Computed values

We ran r2SCAN with spin–orbit coupling on hole carriers in lithium tetrahydroberyllate in P2$_1$/c and found that its thermopower S with 1e+18 carriers/cm³ at room temperature is 635 uV/K, its thermopower S with 1e+19 carriers/cm³ at room temperature is 438 uV/K, its thermopower S with 1e+20 carriers/cm³ at room temperature is 258 uV/K and its thermopower S with 1e+21 carriers/cm³ at room temperature is 117 uV/K.
We ran HSE06 with spin–orbit coupling on electrons as charge carriers in Ag$_2$O$_4$Zn in I4$_1$/a and found that its thermopower S with 1e+18 carriers/cm³ at room temperature is -787 uV/K, its thermopower S with 1e+19 carriers/cm³ at room temperature is -588 uV/K, its thermopower S with 1e+20 carriers/cm³ at room temperature is -389 uV/K and its thermopower S with 1e+21 carriers/cm³ at room temperature is -183 uV/K.